{"formula": "Bi2OS2", "sg": "P4/nmm", "xc": "PBEsol, with HSE06's band energies", "acoustic phonon contribution to electron resistivity (to the nearest 5%) [%]": 5, "τm (electrons) [fs]": 23, "mobility of electrons along the most favourable axis, calculated with full matrix elements [cm²/Vs]": 360, "abs(S) at ne = 10¹⁸ cm⁻³ (same model) [uV/K]": 430, "m*_DOS (electrons, HSE06 bands) [m_0]": 1.10, "μn (basal plane) [cm²/Vs]": 360}